DFT results

r2SCAN predicts that PdInTaO6 [P42nm] (at 600 K) has a lattice thermal conductivity within one 100 nm grain (a) of 5.1 W/(m K), a lattice thermal conductivity within one 100 nm grain (b) of 5.1 W/(m K) and a lattice thermal conductivity within one 100 nm grain (c) of 4.5 W/(m K).
r²SCAN+rVV10 gives Ba3Se2S [P-3m1] (at 600 K) a lattice thermal conductivity within one 100 nm grain (a) of 2.0 W/(m K), a lattice thermal conductivity within one 100 nm grain (b) of 2.0 W/(m K) and a lattice thermal conductivity within one 100 nm grain (c) of 1.9 W/(m K).
r2SCAN predicts that CuFe2Rh3S8 [R3m] (at 300 K) has a lattice thermal conductivity within one 100 nm grain (a) of 4.8 W/(m K), a lattice thermal conductivity within one 100 nm grain (b) of 4.8 W/(m K) and a lattice thermal conductivity within one 100 nm grain (c) of 3.2 W/(m K).
r2SCAN gives wurtz-kesterite Ag2FeSiS4 (calculated at 300 K) a lattice thermal conductivity within one 100 nm grain (a) of 0.55 W/(m K), a lattice thermal conductivity within one 100 nm grain (b) of 0.45 W/(m K) and a lattice thermal conductivity within one 100 nm grain (c) of 0.51 W/(m K).
r²SCAN+rVV10 gives PtSeS [C2/m, no. 12] (calculated at 600 K) a lattice thermal conductivity within one 100 nm grain (a) of 0.99 W/(m K), a lattice thermal conductivity within one 100 nm grain (b) of 21 W/(m K) and a lattice thermal conductivity within one 100 nm grain (c) of 17 W/(m K).
r2SCAN gives Al2CrS4 [I-4, no. 82] (calculated at 300 K) a lattice thermal conductivity within one 100 nm grain (a) of 3.9 W/(m K), a lattice thermal conductivity within one 100 nm grain (b) of 3.9 W/(m K) and a lattice thermal conductivity within one 100 nm grain (c) of 3.7 W/(m K).
r²SCAN+rVV10 gives Rb2MnP2S6 [P21/c] (at 300 K) a lattice thermal conductivity within one 100 nm grain (a) of 0.97 W/(m K), a lattice thermal conductivity within one 100 nm grain (b) of 0.38 W/(m K) and a lattice thermal conductivity within one 100 nm grain (c) of 0.56 W/(m K).
r²SCAN+U gives Ca2TaWO6 [P21/c] (at 600 K) a lattice thermal conductivity within one 100 nm grain (a) of 2.8 W/(m K), a lattice thermal conductivity within one 100 nm grain (b) of 2.7 W/(m K) and a lattice thermal conductivity within one 100 nm grain (c) of 2.6 W/(m K).
r2SCAN predicts that Mg6SeS5 [C2/m, no. 12] (calculated at 300 K) has a lattice thermal conductivity within one 100 nm grain (a) of 4.0 W/(m K), a lattice thermal conductivity within one 100 nm grain (b) of 3.7 W/(m K) and a lattice thermal conductivity within one 100 nm grain (c) of 4.1 W/(m K).
r2SCAN gives PtP2O7 [P21/c] (at 600 K) a lattice thermal conductivity within one 100 nm grain (a) of 2.3 W/(m K), a lattice thermal conductivity within one 100 nm grain (b) of 2.4 W/(m K) and a lattice thermal conductivity within one 100 nm grain (c) of 3.1 W/(m K).
r2SCAN gives Ba6Lu2W3O18 [R-3m] (at 300 K) a lattice thermal conductivity within one 100 nm grain (a) of 2.4 W/(m K), a lattice thermal conductivity within one 100 nm grain (b) of 2.4 W/(m K) and a lattice thermal conductivity within one 100 nm grain (c) of 1.5 W/(m K).
r²SCAN+rVV10 gives Gd2Cl3 [C2/m, no. 12] (calculated at 600 K) a lattice thermal conductivity within one 100 nm grain (a) of 0.86 W/(m K), a lattice thermal conductivity within one 100 nm grain (b) of 2.1 W/(m K) and a lattice thermal conductivity within one 100 nm grain (c) of 0.76 W/(m K).
r²SCAN+rVV10 predicts that LaBi3S6 [P21/m, no. 11] (calculated at 300 K) has a lattice thermal conductivity within one 100 nm grain (a) of 0.79 W/(m K), a lattice thermal conductivity within one 100 nm grain (b) of 2.0 W/(m K) and a lattice thermal conductivity within one 100 nm grain (c) of 0.66 W/(m K).
r²SCAN+U gives FrNiAlF6 [Imma, no. 74] (calculated at 300 K) a lattice thermal conductivity within one 100 nm grain (a) of 2.5 W/(m K), a lattice thermal conductivity within one 100 nm grain (b) of 1.7 W/(m K) and a lattice thermal conductivity within one 100 nm grain (c) of 1.5 W/(m K).
r²SCAN+rVV10 predicts that CdI2-type SiS2 (calculated at 600 K) has a lattice thermal conductivity within one 100 nm grain (a) of 13 W/(m K), a lattice thermal conductivity within one 100 nm grain (b) of 13 W/(m K) and a lattice thermal conductivity within one 100 nm grain (c) of 0.81 W/(m K).
r2SCAN predicts that RuGa2 [Fddd, no. 70] (calculated at 300 K) has a lattice thermal conductivity within one 100 nm grain (a) of 4.7 W/(m K), a lattice thermal conductivity within one 100 nm grain (b) of 4.0 W/(m K) and a lattice thermal conductivity within one 100 nm grain (c) of 7.2 W/(m K).